DFT results

Compound  System  Functional  Remark  Result
amorphous InGaZnO4  Ru on In's site, mean over sites  hybrid DFT (HSE06)  this method missed its lab check; a learned potential made the glass; only 3 of 6 sites gave a value; often inside a band  vertical transition level (+1 → 0) relative to the valence band maximum 3.15 eV; E_CBM − ε_vert(+1→0) -0.39 eV
amorphous aluminum-oxygen (40 at.% Al and 60 at.% O)  Ir at the Al position, averaged over sites  hybrid DFT (HSE06)  this method missed its lab check; a learned potential made the glass  vertical transition level (+2 → +1) relative to the valence band maximum 2.20 eV; E_CBM − ε_vert(+2→+1) 3.26 eV; vertical transition level (+1 → 0) relative to the valence band maximum 3.40 eV; E_CBM − ε_vert(+1→0) 2.06 eV; vertical transition level (0 → +1) relative to the valence band maximum 0.77 eV; E_CBM − ε_vert(0→+1) 4.69 eV
amorphous GeO2  Ti on Ge's site, mean over sites  hybrid DFT (HSE06)  this method missed its lab check; a learned potential made the glass  vertical transition level (+1 → 0) relative to the valence band maximum 2.28 eV; E_CBM − ε_vert(+1→0) 2.96 eV; vertical transition level (-1 → 0) relative to the valence band maximum 4.36 eV; E_CBM − ε_vert(-1→0) 0.88 eV
amorphous silicon-oxygen (33.3 at.% Si and 66.7 at.% O)  holes trapped by the film itself, averaged over sites  hybrid DFT (HSE06)  this method missed its lab check; a learned potential made the glass; HSE06 spreads holes too much in silica  vertical transition level (+1 → 0) relative to the valence band maximum 1.50 eV; E_CBM − ε_vert(+1→0) 5.99 eV